Task: estimate the GGA-PBEsol result for rock-salt KCl in Fm$\bar{3}$m.
Answer: volume of the unit cell 243.8 Å³, number of atoms in the cell 8 and volume per atom 30.48 Å³

Task: estimate the GGA-PBE result for Ni$_3$NaC in P6/mmm.
Answer: volume of the unit cell (Z = 2) 113.7 Å³

Q: What does GGA-PBEsol give for HfV$_2$BaO$_6$ in P4/mmm?
A: The volume of the unit cell (Z = 1) is 111.7 Å³.

Task: estimate the HSE result for Pb3Hg2S3Te2 in I-4m2.
Answer: volume of the unit cell (Z = 2) 714.3 Å³ and volume per atom 35.71 Å³

Q: What does MACE-MPA-0+D3(BJ) (machine-learned potential) give for YAP (AlYO$_3$)?
A: The volume of the unit cell (Z = 4) is 205.2 Å³.

Q: What does r²SCAN give for Lu$_2$LiNaO$_4$ in Pmma?
A: The volume of the unit cell is 196.0 Å³ and the number of formula units Z is 2.

Q: What does r2SCAN+rVV10 give for Al$_3$NTe$_3$ in P$\bar{3}$m1?
A: The volume of the unit cell (Z = 2) is 350.3 Å³.

Task: estimate the PET-OMat-S (machine-learned potential) result for Bi$_2$CuAgLi$_4$ in R3m.
Answer: volume of the unit cell (hexagonal axes, Z = 3) 449.5 Å³

Task: estimate the r2SCAN+rVV10 result for BiIn in Cmcm.
Answer: volume of the unit cell (8 atoms) 244.3 Å³ and volume per atom 30.54 Å³

Task: estimate the r2SCAN+D3(BJ) result for Mo$_2$WS$_5$Te in Cm.
Answer: volume of the unit cell (Z = 2) 348.5 Å³

Q: What does r2SCAN+rVV10 give for Si$_3$PF in Cmc2$_1$?
A: The volume of the unit cell is 383.4 Å³ and the number of formula units Z is 4.

Q: What does r²SCAN give for RhBa$_2$NaO$_6$ in Imm2?
A: The volume of the unit cell (Z = 2) is 288.4 Å³.

Task: estimate the HSE result for B1 MgS.
Answer: volume of the unit cell 140.2 Å³ and number of atoms in the cell 8

Task: estimate the r2SCAN+SOC result for C54 TiGe2 in Fddd.
Answer: volume of the unit cell (24 atoms) 379.9 Å³

Task: estimate the GGA-PBEsol result for Pt3Ni3As2 in P-4m2.
Answer: volume of the unit cell 107.3 Å³, number of formula units Z 1 and volume per atom 13.41 Å³

Task: estimate the r²SCAN result for Mg$_2$B$_2$O$_6$H$_2$ in P2$_1$/c.
Answer: volume of the unit cell 405.6 Å³ and number of formula units Z 4

Q: What does GGA-PBEsol give for ScLaB$_2$S$_6$ in R$\bar{3}$?
A: The volume of the unit cell (hexagonal axes, Z = 3) is 643.4 Å³.

Q: What does GGA-PBEsol give for Al$_2$GaB$_2$As$_5$ in R3m?
A: The volume of the unit cell (hexagonal axes, Z = 3) is 572.8 Å³.

Q: What does mBEEF give for KLi2SbSe2S2 in Fmm2?
A: The volume of the unit cell is 837.8 Å³, the number of formula units Z is 4 and the volume per atom is 26.18 Å³.

Q: What does GGA-PBE give for Pb$_2$MnSr in I4/mmm (remark: not the ground state)?
A: The volume of the unit cell is 485.4 Å³ and the number of atoms in the cell is 16.

Q: What does PBE+D3(BJ) give for ScSbSTe$_2$ in R3m?
A: The volume of the unit cell (hexagonal axes, Z = 3) is 397.3 Å³.

Q: What does r2SCAN+rVV10 give for Ga$_2$Na$_2$GeS$_6$ in Fdd2?
A: The volume of the unit cell is 2039 Å³, the number of atoms in the cell is 88 and the volume per atom is 23.17 Å³.

Q: What does r²SCAN give for WB$_2$P$_4$ in P6$_3$mc?
A: The volume of the unit cell (Z = 6) is 573.7 Å³.

Q: What does r²SCAN give for Nb$_2$NdPrO$_8$ in I$\bar{4}$?
A: The volume of the unit cell is 328.3 Å³, the number of formula units Z is 2 and the volume per atom is 13.68 Å³.

Q: What does r²SCAN give for B1 InN?
A: The volume of the unit cell is 101.3 Å³, the number of atoms in the cell is 8 and the volume per atom is 12.66 Å³.

Q: What does GGA-PBEsol give for PtSnTe$_4$ in Imma?
A: The volume of the unit cell (Z = 4) is 728.0 Å³.

Q: What does MS-B86bl give for ordered Hf$_{1.5}$Zr$_{0.5}$NTe in P3m1?
A: The volume of the unit cell is 136.1 Å³ and the number of atoms in the cell is 8.

Task: estimate the r2SCAN+rVV10 result for Pt$_2$TaS$_3$Se$_3$ in Cm.
Answer: volume of the unit cell 375.1 Å³ and number of formula units Z 2

Q: What does MACE-MPA-0 (machine-learned potential) give for PtBaO2 in R-3m (remark: doubtful: it relaxed to a cell whose proportions differ from the given one's by over 8%)?
A: The volume of the unit cell (hexagonal axes) is 288.9 Å³ and the number of atoms in the cell is 12.

Task: estimate the DFT-LDA result for fluorite CdF2 in Fm-3m.
Answer: volume of the unit cell 150.3 Å³, number of formula units Z 4 and volume per atom 12.52 Å³

Q: What does GGA-PBE give for NbRu2 in Fd-3m?
A: The volume of the unit cell (24 atoms) is 373.8 Å³ and the volume per atom is 15.57 Å³.

Q: What does GGA-PBE give for Ni2Pt2GeSi3 in Pm?
A: The volume of the unit cell is 114.2 Å³ and the number of atoms in the cell is 8.